[r2SCAN with spin–orbit coupling] Ca₂BN₂F (Pnma), negative charge carriers (e⁻): Seebeck coefficient α for a doping density of 1e+18/cm³ at 900 K = -702 μV/K, Seebeck coefficient α for a doping density of 1e+19/cm³ at 900 K = -504 μV/K, Seebeck coefficient α for a doping density of 1e+20/cm³ at 900 K = -308 μV/K, Seebeck coefficient α for a doping density of 1e+21/cm³ at 900 K = -127 μV/K
[r2SCAN with spin–orbit coupling] Y₃SbO₇ (Cmcm), valence-band holes: Seebeck coefficient α for a doping density of 1e+18/cm³ at 900 K = 727 μV/K, Seebeck coefficient α for a doping density of 1e+19/cm³ at 900 K = 529 μV/K, Seebeck coefficient α for a doping density of 1e+20/cm³ at 900 K = 332 μV/K, Seebeck coefficient α for a doping density of 1e+21/cm³ at 900 K = 151 μV/K
[r2SCAN with spin–orbit coupling] ZrP₂S₆ (P4₂/m), valence-band holes: Seebeck coefficient α for a doping density of 1e+18/cm³ at 900 K = 723 μV/K, Seebeck coefficient α for a doping density of 1e+19/cm³ at 900 K = 525 μV/K, Seebeck coefficient α for a doping density of 1e+20/cm³ at 900 K = 327 μV/K, Seebeck coefficient α for a doping density of 1e+21/cm³ at 900 K = 133 μV/K
[HSE06 with spin–orbit coupling] RbAu₃Se₂ (P-3m1), negative charge carriers (e⁻): Seebeck coefficient α for a doping density of 1e+18/cm³ at 900 K = -588 μV/K, Seebeck coefficient α for a doping density of 1e+19/cm³ at 900 K = -391 μV/K, Seebeck coefficient α for a doping density of 1e+20/cm³ at 900 K = -211 μV/K, Seebeck coefficient α for a doping density of 1e+21/cm³ at 900 K = -100 μV/K
[HSE06 with spin–orbit coupling] α-Sn, valence-band holes: Seebeck coefficient α for a doping density of 1e+18/cm³ at 900 K = -117 μV/K, Seebeck coefficient α for a doping density of 1e+19/cm³ at 900 K = -82 μV/K, Seebeck coefficient α for a doping density of 1e+20/cm³ at 900 K = 121 μV/K
[HSE06 with spin–orbit coupling] wurtzite GaAs, valence-band holes: Seebeck coefficient α for a doping density of 1e+18/cm³ at 900 K = 581 μV/K, Seebeck coefficient α for a doping density of 1e+19/cm³ at 900 K = 386 μV/K, Seebeck coefficient α for a doping density of 1e+20/cm³ at 900 K = 208 μV/K, Seebeck coefficient α for a doping density of 1e+21/cm³ at 900 K = 88 μV/K
[r2SCAN with spin–orbit coupling] Ag₆SeSF₂ (P1), valence-band holes (remark: The undoped crystal's own electrons and holes change the coefficient by 10 μV/K or more up to 10¹⁸ per cm³ at 600 K and up to 10¹⁹ at 900 K, and the second set's often at heavier doping and lower temperature too. Those values, of which some even have their sign reversed, hang on the gap, and on giving electrons and holes the same relaxation time. r2SCAN usually makes a gap too narrow. HSE06 gives these bands a gap of 1.28 eV): Seebeck coefficient α for a doping density of 1e+18/cm³ at 900 K = -20 μV/K, Seebeck coefficient α for a doping density of 1e+19/cm³ at 900 K = 450 μV/K, Seebeck coefficient α for a doping density of 1e+20/cm³ at 900 K = 303 μV/K, Seebeck coefficient α for a doping density of 1e+21/cm³ at 900 K = 120 μV/K
[HSE06 with spin–orbit coupling] CaLa₂B₁₀O₁₉ (C2), valence-band holes (remark: The holes are so heavy that they may hop rather than move in bands, which the calculation assumes): Seebeck coefficient α for a doping density of 1e+18/cm³ at 900 K = 865 μV/K, Seebeck coefficient α for a doping density of 1e+19/cm³ at 900 K = 666 μV/K, Seebeck coefficient α for a doping density of 1e+20/cm³ at 900 K = 468 μV/K, Seebeck coefficient α for a doping density of 1e+21/cm³ at 900 K = 272 μV/K
[r2SCAN with spin–orbit coupling] SrSnSe2 (Cm), electrons (remark: The undoped crystal's own electrons and holes change the coefficient by 10 μV/K or more up to 10¹⁸ per cm³ at 600 K and up to 10¹⁹ at 900 K, and the second set's often at heavier doping and lower temperature too. Those values hang on the gap, and on giving electrons and holes the same relaxation time. r2SCAN usually makes a gap too narrow. HSE06 gives these bands a gap of 0.62 eV): Seebeck coefficient α for a doping density of 1e+18/cm³ at 900 K = -167 μV/K, Seebeck coefficient α for a doping density of 1e+19/cm³ at 900 K = -322 μV/K, Seebeck coefficient α for a doping density of 1e+20/cm³ at 900 K = -166 μV/K
[HSE06 with spin–orbit coupling] Ag₂HgI₄ (I-4), negative charge carriers (e⁻): Seebeck coefficient α for a doping density of 1e+18/cm³ at 900 K = -488 μV/K, Seebeck coefficient α for a doping density of 1e+19/cm³ at 900 K = -295 μV/K, Seebeck coefficient α for a doping density of 1e+20/cm³ at 900 K = -143 μV/K, Seebeck coefficient α for a doping density of 1e+21/cm³ at 900 K = -66 μV/K
[r2SCAN with spin–orbit coupling] Sc₃SnB (Pm-3m), negative charge carriers (e⁻) (remark: The undoped crystal's own electrons and holes change the coefficient by 10 μV/K or more up to 10²¹ per cm³ at 300 K, up to 10²¹ at 600 K and up to 10²¹ at 900 K, and the second set's often at heavier doping and lower temperature too. Those values, of which some even have their sign reversed, hang on the overlap, and on giving electrons and holes the same relaxation time. r2SCAN can close a real gap. HSE06 gives these bands no gap): Seebeck coefficient α for a doping density of 1e+18/cm³ at 900 K = 35 μV/K, Seebeck coefficient α for a doping density of 1e+19/cm³ at 900 K = 34 μV/K, Seebeck coefficient α for a doping density of 1e+20/cm³ at 900 K = 31 μV/K, Seebeck coefficient α for a doping density of 1e+21/cm³ at 900 K = -8 μV/K
[HSE06 with spin–orbit coupling] Cs₃BP₂ (C2/c), negative charge carriers (e⁻): Seebeck coefficient α for a doping density of 1e+18/cm³ at 900 K = -680 μV/K, Seebeck coefficient α for a doping density of 1e+19/cm³ at 900 K = -482 μV/K, Seebeck coefficient α for a doping density of 1e+20/cm³ at 900 K = -286 μV/K, Seebeck coefficient α for a doping density of 1e+21/cm³ at 900 K = -105 μV/K
[r2SCAN with spin–orbit coupling] LiB₆C (Amm2), negative charge carriers (e⁻): Seebeck coefficient α for a doping density of 1e+18/cm³ at 900 K = -499 μV/K, Seebeck coefficient α for a doping density of 1e+19/cm³ at 900 K = -303 μV/K, Seebeck coefficient α for a doping density of 1e+20/cm³ at 900 K = -129 μV/K
[HSE06 with spin–orbit coupling] In₂GeSe (I-42d), negative charge carriers (e⁻): Seebeck coefficient α for a doping density of 1e+18/cm³ at 900 K = -187 μV/K, Seebeck coefficient α for a doping density of 1e+19/cm³ at 900 K = -105 μV/K
[r2SCAN with spin–orbit coupling] alpha-Na₂S₂ (P-62m), valence-band holes (remark: The undoped crystal's own electrons and holes change the coefficient by 10 μV/K or more up to 10¹⁸ per cm³ at 900 K, and the second set's often at heavier doping and lower temperature too. Those values hang on the gap, and on giving electrons and holes the same relaxation time. r2SCAN usually makes a gap too narrow. HSE06 gives these bands a gap of 1.89 eV): Seebeck coefficient α for a doping density of 1e+18/cm³ at 900 K = 605 μV/K, Seebeck coefficient α for a doping density of 1e+19/cm³ at 900 K = 556 μV/K, Seebeck coefficient α for a doping density of 1e+20/cm³ at 900 K = 361 μV/K, Seebeck coefficient α for a doping density of 1e+21/cm³ at 900 K = 179 μV/K